Calculated properties

GeI2 (#186), two-dimensional (2D) nanosheet, 1L
functional: r2SCAN+rVV10
mean distance to the nearest neighbour: 3.002 Å
height between the outermost atoms: 3.499 Å
lattice constant a: 4.225 Å

Bi2In2Y5 (#64), dilute Mn impurity
functional: r2SCAN+rVV10
remark: it replaces In; with a chemical potential of -1.31 eV for the replaced atom
heat of solution from its element: 0.39 eV

Mg3O14P4Sr (#14)
functional: DFT (r2SCAN)
hole mass (at 2° from the normal to the ab plane): 7.0 m_e
hole mass (along b): 10 m_e
hole mass (at 2° from a): 17 m_e

GaIrScZn (#216)
functional: DFT (r2SCAN)
bulk modulus: 145 GPa

Ag2Cs2HfSe4 (#21)
functional: DFT (PBEsol)
bulk modulus: 24 GPa

Zn4MnS5 (P3m1)
functional: DFT (r2SCAN)
net magnetic moment: 0.00 μB per atom

Ba3FeO9Sb2 (#12)
functional: r2SCAN+U
density: 6.84 g/cm³

Sr5MgS6 (C2/m), -1.2% uniaxial strain along [010]
functional: hybrid DFT (HSE06)
lowest optical phonon at the zone centre (negative if imaginary): 92.06 cm⁻¹

amorphous Nd0.6Si0.4O1.7 on 4H-SiC
functional: r2SCAN with hybrid band edges
remark: a learned potential made the glass; 4f levels left out
hole barrier: 1.94 eV

TiTa5C6 (C2/m)
functional: DFT (r2SCAN)
absorption of a small sphere in water (400 to 700 nm): 24 μm²/μm³
absorption of a small sphere in water (700 to 1350 nm): 5.5 μm²/μm³

CH3ON5 (#9)
functional: r2SCAN+rVV10
energy above hull: 419 meV/atom
cohesive energy: 4.16 eV/atom
density: 1.80 g/cm³

Mg3Pt2Rh (#123)
functional: DFT (r2SCAN)
field gradient Vzz (Rh): 1.84 ×10²¹ V/m²
field gradient's asymmetry (Rh): 0.00